Calculated properties

At the PET-OMat-S (machine-learned potential) level, rhombohedral AgNiPd₃Sn [#160] shows a unit cell volume (hexagonal axes) of 298.5 Å³ and a number of atoms in the cell of 18. According to Stillinger-Weber (force field), Cd7Se6Te [R3m] has a unit cell volume (hexagonal axes, Z = 3) of 1198 Å³. According to r²SCAN, triclinic Cu₂GeS₂Te₂Zn [#1] has a unit cell volume of 180.2 Å³, a number of atoms in the cell of 8 and a volume per atom of 22.52 Å³. According to GGA-PBEsol, Hf3PdCoAuAl3 [P-6] has a unit cell volume (Z = 1) of 149.8 Å³ and a volume per atom of 16.65 Å³. At the rev-vdW-DF2 level, tetragonal As₃CuHf₂ [#115] shows a unit cell volume (Z = 1) of 109.1 Å³. At the HSE level, double perovskite GeLa₂MgO₆ shows a unit cell volume (hexagonal axes) of 349.9 Å³ and a number of atoms in the cell of 30. At the GGA-PBEsol level, orthorhombic HgPb₂Te₄Zn [#65] shows a unit cell volume of 488.6 Å³ and a number of atoms in the cell of 16. At the r²SCAN level, Gd4Mg2Cu3 [Cmmm] shows a unit cell volume of 862.6 Å³ and a number of formula units Z of 4. According to r2SCAN+rVV10, rhombohedral cesium hexafluorobismuthate [#148] has a unit cell volume (hexagonal axes) of 425.3 Å³ and a number of formula units Z of 3. At the GGA-PBEsol level, triclinic Ba₂O₁₂Tl₂W₃ [#1] shows a unit cell volume (Z = 1) of 394.6 Å³. At the CAM-B3LYP level, cubic CaLu₂O₄ [#227] shows a unit cell volume (56 atoms) of 848.7 Å³. At the r2SCAN-L level, orthorhombic AgAl₂CuNi₄ [#65] shows a unit cell volume (Z = 2) of 195.2 Å³. According to r2SCAN+U, trigonal CoO₆OsPb [#149] has a unit cell volume (Z = 1) of 114.5 Å³ and a volume per atom of 12.72 Å³. At the r²SCAN level, trigonal CoH₆MgNa [#156] shows a unit cell volume (Z = 1) of 113.4 Å³. At the rigid-ion Morse (force field) level, triclinic BaCaGe₄O₁₀ [#1] (remark: doubtful) shows a unit cell volume (16 atoms) of 198.1 Å³. At the r²SCAN level, Sc2CoAg [P4/mmm] shows a unit cell volume of 71.12 Å³ and a number of formula units Z of 1. At the r2SCAN+rVV10 level, rhombohedral strontium hafnium sulfide [#148] shows a unit cell volume (hexagonal axes) of 750.6 Å³ and a number of atoms in the cell of 30. According to DFT-LDA, tetragonal Si₃Sn [#115] has a unit cell volume of 92.07 Å³ and a number of formula units Z of 1. According to HSE, orthorhombic Au₃NbTa [#63] has a unit cell volume of 347.0 Å³ and a number of formula units Z of 4. At the HSE level, Ba3Er2O6 [R-3c] shows a unit cell volume (hexagonal axes) of 1156 Å³ and a number of formula units Z of 6. According to BLYP, YAg2Si2 [I4/mmm] has a unit cell volume of 199.6 Å³ and a number of formula units Z of 2. According to r²SCAN, rhombohedral O₃PtSr [#148] has a unit cell volume (hexagonal axes, 30 atoms) of 422.1 Å³. At the GFN1-xTB (tight binding) level, orthorhombic GeSi₁₅ [#38] shows a unit cell volume of 708.3 Å³, a number of formula units Z of 2 and a volume per atom of 22.14 Å³. At the r2SCAN+rVV10 level, monoclinic BaGeS₃ [#14] shows a unit cell volume (20 atoms) of 497.6 Å³.